r2SCAN+rVV10 predicts that SrS$_2$O$_7$ (strontium pyrosulfate) (Pmn2$_1$) has a volume of the unit cell of 242.0 Å³ and a number of formula units Z of 2.

hybrid DFT (HSE06) predicts that Sc$_4$IrAg$_3$ (P4/mmm) has a volume of the unit cell of 153.4 Å³, a number of formula units Z of 1 and a volume per atom of 19.17 Å³.

r2SCAN+rVV10 predicts that SnC6P2H18Cl4 (P21/c) has a volume of the unit cell of 718.0 Å³ and a number of atoms in the cell of 62.

DFT (PBEsol) gives NbP (niobium monophosphide) (P-6m2) a volume of the unit cell (Z = 1) of 31.13 Å³.

DFT (r2SCAN) predicts that MoPt6Al (P4/mmm) has a volume of the unit cell of 120.4 Å³ and a number of formula units Z of 1.

DFT (r2SCAN) predicts that CeNi2B2 (I4/mmm) has a volume of the unit cell (Z = 2) of 126.2 Å³.

MACE-MPA-0 (machine-learned potential) gives LaSi$_2$TaO$_8$ (I-4) a volume of the unit cell of 262.9 Å³ and a number of formula units Z of 2.

r2SCAN-L predicts that MgHgSe$_2$ (C2/m) has a volume of the unit cell (8 atoms) of 203.6 Å³.

hybrid DFT (HSE06) gives ZnGaAlGeN4 (I-4) a volume of the unit cell of 177.3 Å³ and a number of formula units Z of 2.

DFT (PBE) predicts that AuPdZn$_2$ (Fm-3m) has a volume of the unit cell (16 atoms) of 244.0 Å³ and a volume per atom of 15.25 Å³.

hybrid DFT (HSE06) predicts that Ni$_5$As (Cmmm) (remark: doubtful) has a volume of the unit cell (Z = 2) of 137.3 Å³ and a volume per atom of 11.44 Å³.

r2SCAN+rVV10 predicts that Sc3C2 (P-3m1) has a volume of the unit cell of 82.39 Å³ and a number of formula units Z of 1.